DFT results

| Crystal | Space group | Functional | Result |
|---|---|---|---|
| Zn2SbI | P3m1 | MACE-MPA-0+D3(BJ) (machine-learned potential) | conventional cell volume (4 atoms) 127.1 Å³ |
| Na2SnBrCl3 | Imm2 | DFT-r2SCAN | conventional cell volume 390.7 Å³; number of atoms in the cell 14; volume per atom 27.91 Å³ |
| K2Ag2ZrSe4 | C222 | r²SCAN+rVV10 | cell volume 509.2 Å³; number of formula units Z 2 |
| CaC2-type lutetium dicarbide | - | DFT-PBEsol | conventional cell volume 74.28 Å³; number of formula units Z 2; volume per atom 12.38 Å³ |